Calculated properties

Task: estimate the r2SCAN result for cubic NbRhSi (space group F-43m, #216).
Answer: lowest zone-centre optic mode frequency (negative when imaginary) 249.2 1/cm, average linear CTE at 300 K 5.449 ppm/°C, Gruneisen gamma at 300 K 1.496, molar heat capacity at constant pressure and 300 K 67.41 J/(mol K) and S at 298.15 K 75.03 J/(mol K)